Computed values

Crystal & Symmetry & Functional & Result \\
\hline
La3Bi2Ga3O12 & Ia-3d, cubic & r2SCAN, harmonic & ω_upper/ω_lower of the lowest phonon gap (r2SCAN, 1 if none) 1.03; ZPVE (r²SCAN) 54.1 meV/atom; r²SCAN-calculated S_vib at 298 K 484 J/(mol K) \\
Hf4Pd15In & P4/mmm, tetragonal & r2SCAN meta-GGA & formation energy relative to the convex hull 0.0 meV/atom; E_coh 5.29 eV/atom; density of states at the Fermi energy 0.09 per eV per atom; unenhanced Sommerfeld coefficient γ 4.4 mJ/(mol K²); crystal density 12.73 g/cm³; formation energy per atom including spin-orbit coupling -0.825 eV/atom \\
Bi2Se2S & R-3m & r2SCAN+rVV10 & vibrational entropy at 50 K 39.5 J/(mol K); vibrational entropy at 100 K 95.0 J/(mol K); vibrational entropy at 200 K 170.0 J/(mol K); vibrational entropy at 298 K 217.5 J/(mol K); vibrational entropy at 600 K 303.5 J/(mol K); vibrational entropy at 1000 K 366.5 J/(mol K) \\
Co6InGa3Al2 & Cm, monoclinic & PBEsol+DMFT & electronic specific heat coefficient 24.46 mJ/(mol K²) \\